DFT results

formula	symmetry	method	result
monoclinic K2Ce(NO3)6	P21/c, No. 14	r2SCAN	C46 -0.4 GPa
sibirskite (CaBO2(OH))	-	r2SCAN	C11 110 GPa; C12 56.1 GPa; C13 57.5 GPa; C22 197 GPa; C23 56.9 GPa; C33 113 GPa
orthorhombic Ho-Au-Al compound HoAuAl	Pnma, No. 62	r2SCAN	C11 172 GPa; C12 65.3 GPa; C13 68.9 GPa; C22 177 GPa; C23 86.7 GPa; C33 162 GPa
CaCO3-IIIb	-	r2SCAN	C11 164 GPa; C12 47.2 GPa; C13 52.8 GPa; C22 158 GPa; C23 28.3 GPa; C33 127 GPa
tetragonal Mn-Pd-Sn compound Mn2Pd9Sn	P4/mmm, No. 123	r2SCAN	C11 205 GPa; C12 139 GPa; C13 145 GPa; C33 201 GPa; C44 81.6 GPa; C66 73.0 GPa
cubic Zr-Ti-Co-Ir compound ZrTiCoIr	F-43m, No. 216	r2SCAN	C11 266 GPa; C12 139 GPa; C44 69.0 GPa
La3Au2As4	C2/m	r2SCAN+rVV10	C55 32.5 GPa; C66 27.1 GPa; C15 -7.2 GPa; C25 -5.6 GPa; C35 -9.8 GPa
trigonal SrMg2BiSb (strontium magnesium bismuth antimonide)	P3m1, No. 156	r2SCAN+rVV10	C11 79.8 GPa; C12 24.7 GPa; C13 21.3 GPa; C33 70.7 GPa; C44 30.0 GPa; C14 5.8 GPa
tetragonal Gd-Mg compound GdMg	P4/mmm, No. 123	r2SCAN	C11 52.9 GPa; C12 35.5 GPa; C13 31.3 GPa; C33 68.4 GPa; C44 40.2 GPa; C66 40.7 GPa
Mg4Rh2In5	P2/m	r2SCAN	C11 94.9 GPa; C12 39.7 GPa; C13 45.9 GPa; C22 92.9 GPa; C23 35.5 GPa; C33 91.6 GPa
monoclinic BaLaI4 (barium lanthanum iodide)	C2/c, No. 15	r2SCAN+rVV10	C11 50.6 GPa; C12 9.9 GPa; C13 12.8 GPa; C22 43.5 GPa; C23 14.6 GPa; C33 54.0 GPa
tetragonal Ag-Au-In compound Ag2Au9In	P4/mmm, No. 123	r2SCAN	C11 152 GPa; C12 127 GPa; C13 129 GPa; C33 150 GPa; C44 23.6 GPa; C66 22.9 GPa
triclinic C10H15N5O2	P-1, No. 2	r2SCAN+rVV10	C11 22.2 GPa; C12 6.2 GPa; C13 11.6 GPa; C22 24.9 GPa; C23 7.8 GPa; C33 21.2 GPa
orthorhombic MgIr4B3 (magnesium iridium boride)	Pmmm, No. 47	r2SCAN	C44 79.4 GPa; C55 82.1 GPa; C66 109 GPa
orthorhombic MnNb2O6 (manganese niobium oxide)	Pbcn, No. 60	r2SCAN+U	C44 71.0 GPa; C55 82.2 GPa; C66 58.3 GPa
tetragonal Rh-Au-Zn compound RhAu2Zn	P4/mmm, No. 123	r2SCAN	C11 216 GPa; C12 159 GPa; C13 149 GPa; C33 212 GPa; C44 75.3 GPa; C66 70.4 GPa
monoclinic Bi3ScTi3O12 (bismuth scandium titanium oxide)	Pc, No. 7	r2SCAN	C44 64.0 GPa; C55 44.6 GPa; C66 72.6 GPa; C15 -6.3 GPa; C25 5.9 GPa; C35 -6.4 GPa
monoclinic ZrAsO4	Cm, No. 8	r2SCAN	C46 -11.1 GPa
C16H30CrO4P2	P-1	r2SCAN+rVV10	C45 2.3 GPa; C46 -0.2 GPa; C56 0.8 GPa
cubic Fr2NaTlF6 (francium sodium thallium fluoride)	Fm-3m, No. 225	r2SCAN	C11 60.4 GPa; C12 26.6 GPa; C44 21.1 GPa
monoclinic VB3 (vanadium boride)	C2/m, No. 12	r2SCAN	C11 684 GPa; C12 99.3 GPa; C13 169 GPa; C22 581 GPa; C23 119 GPa; C33 481 GPa
monoclinic Ca8Mn3N8 (calcium manganese nitride)	C2/m, No. 12	r2SCAN	C46 2.1 GPa
orthorhombic Ba2InTiSe5 (barium indium titanium selenide)	Cmc21, No. 36	r2SCAN+rVV10	C44 21.3 GPa; C55 33.1 GPa; C66 26.7 GPa
Cu4AuAl	C2/m	r2SCAN	C11 232 GPa; C12 125 GPa; C13 106 GPa; C22 229 GPa; C23 106 GPa; C33 252 GPa
monoclinic Ti4VN5 (titanium vanadium nitride)	C2/m, No. 12	r2SCAN	C46 -22.5 GPa
tetragonal Pu-Rh-In compound Pu2Rh2In	P4/mbm, No. 127	r2SCAN	C11 138 GPa; C12 96.2 GPa; C13 86.9 GPa; C33 123 GPa; C44 31.4 GPa; C66 37.7 GPa
γ-NaAsSe2	-	r2SCAN+rVV10	C11 57.7 GPa; C12 7.4 GPa; C13 6.4 GPa; C22 45.4 GPa; C23 7.8 GPa; C33 46.0 GPa
tetragonal Mg-Mn-Pd-Pt compound MgMnPdPt	I-4m2, No. 119	r2SCAN	C11 203 GPa; C12 85.6 GPa; C13 125 GPa; C33 165 GPa; C44 85.2 GPa; C66 70.4 GPa
Zr4TaFe5	P4/mmm	r2SCAN	C11 281 GPa; C12 81.4 GPa; C13 82.9 GPa; C33 271 GPa; C44 42.5 GPa; C66 45.6 GPa
triclinic TiV2Te6 (titanium vanadium telluride)	P-1, No. 2	r2SCAN+rVV10	C11 33.9 GPa; C12 17.2 GPa; C13 17.0 GPa; C22 71.2 GPa; C23 26.6 GPa; C33 73.9 GPa
orthorhombic TaNbMnB4 (tantalum niobium manganese boride)	Imm2, No. 44	r2SCAN	C11 587 GPa; C12 143 GPa; C13 130 GPa; C22 452 GPa; C23 154 GPa; C33 502 GPa
orthorhombic Ca-Mg-Sn compound CaMgSn	Pnma, No. 62	r2SCAN	C11 89.1 GPa; C12 19.1 GPa; C13 17.5 GPa; C22 96.9 GPa; C23 31.5 GPa; C33 78.9 GPa